Calculated properties

With PET-OMAD-S (machine-learned potential), we obtain for Ag2AlInO4 (C2/m) a unit cell volume of 204.3 Å³, a number of formula units Z of 2 and a volume per atom of 12.77 Å³.
Calculations on CuGePd6Sr2 (C2/m) with r2SCAN yield a unit cell volume of 405.6 Å³ and a number of formula units Z of 2.
Calculations on ordered SnTe0.75Se0.25 (Pm-3m) with PBEsol yield a unit cell volume (8 atoms) of 237.0 Å³.
With MACE-MPA-0 (machine-learned potential), we obtain for Ba2CuFe2N3 (C2/c) a unit cell volume of 547.6 Å³, a number of atoms in the cell of 32 and a volume per atom of 17.11 Å³.
With r2SCAN, we obtain for CdO2Zn (P3m1) a unit cell volume of 55.66 Å³, a number of formula units Z of 1 and a volume per atom of 13.91 Å³.
Calculations on Se3Te3Ti2 (Pm) with r²SCAN+D3(BJ) yield a unit cell volume of 194.4 Å³, a number of formula units Z of 1 and a volume per atom of 24.31 Å³.
Calculations on C2HfSi (Cm) with r2SCAN yield a unit cell volume (Z = 4) of 206.3 Å³.
With PBEsol, we obtain for L12 PbPt3 a unit cell volume (4 atoms) of 67.31 Å³.
With r²SCAN+rVV10, we obtain for Ga5As4P (C2221) a unit cell volume of 879.2 Å³ and a number of formula units Z of 4.
Calculations on Re2RuZn2P3 (Pm) with r²SCAN+rVV10 yield a unit cell volume (80 atoms) of 1142 Å³ and a volume per atom of 14.28 Å³.
Calculations on Li6Nb2O7 (P-1) with r2SCAN yield a unit cell volume of 147.4 Å³, a number of atoms in the cell of 15 and a volume per atom of 9.830 Å³.
Calculations on FeNiO3 (R-3) with PET-OMat-S (machine-learned potential) yield a unit cell volume (hexagonal axes) of 304.6 Å³ and a number of atoms in the cell of 30.